Calculated properties

According to HSE, Na3NpO4(OH)2·2H2O (space group No. 14) has a theoretical smallest valence-to-conduction band separation at the same k-point of 3.60 eV, a theoretical energy gap including spin-orbit interaction of 3.23 eV and a theoretical direct band gap with SOC of 3.23 eV.

According to r²SCAN, intermetallic Mg3Ag4Ga2 (space group No. 12) has a zz component of the Ga electric-field-gradient tensor in its principal axis system of 8.70 ×10²¹ V/m², a η of the EFG at Ga of 0.03, a magnitude of the Ga quadrupole coupling constant of 36.0 MHz and a highest-frequency Ga NQR line of 18.0 MHz.